PBEsol run on Fe4PtNi in Cmmm finished: longitudinal wave speed c_L in a polycrystal = 4.930 km/s, transverse wave speed c_T in a polycrystalline solid = 2.315 km/s, θ_D from the mean sound velocity = 340.1 K
MACE-MPA-0 (machine-learned potential) run on SrMgIn2 in Fm-3m finished: longitudinal wave speed c_L in a polycrystal = 2.972 km/s, transverse wave speed c_T in a polycrystalline solid = 1.430 km/s, θ_D from the mean sound velocity = 157.7 K